When trigonal discandium carbide (#164) is calculated with HSE06+D3 (remark: the magnetic order is undecided), the magnetic moment is 0.00 μB per formula unit. We ran B3LYP on tetragonal iron selenide (remark: in its own antiferromagnetic order) and found that its total magnetic moment is 0.00 μB per formula unit. When orthorhombic aluminum vanadate (#63) is calculated with r²SCAN+rVV10, the total magnetic moment per formula unit is 0.00 μB. We ran DFT-PBEsol on tetragonal MnFe3Co3Pt intermetallic (#99) (remark: not the ground state) and found that its magnetic moment is 15.36 μB per formula unit. We ran DFT-PBE on hexagonal BaLa2V5 intermetallic (#194) and found that its magnetic moment is 0.00 μB/formula unit. We ran DFT (r2SCAN) on rhombohedral sodium yttrium sulfide (#166) and found that its total spin moment is 0.00 μB/formula unit. We ran DFT (r2SCAN) on rhombohedral CdInO2 (cadmium indium oxide) (#166) and found that its magnetic moment is 0.00 μB per formula unit. We ran DFT (r2SCAN) on orthorhombic Ta2Si3As (#63) and found that its net magnetic moment is 0.00 μB per formula unit. We ran DFT-PBEsol on monoclinic YFeIn intermetallic (#12) and found that its total spin moment per formula unit is 0.45 μB. When tetragonal NaMgSb (sodium magnesium antimonide) (#129) is calculated with DFT (r2SCAN), the total magnetic moment per formula unit is 0.00 μB. When YCu2O4 (C2/c) is calculated with r²SCAN+U, the total magnetic moment is 0.00 μB/formula unit. When cubic NiAsSe (#198) is calculated with DFT-PBE, the total magnetic moment is 0.00 μB/formula unit.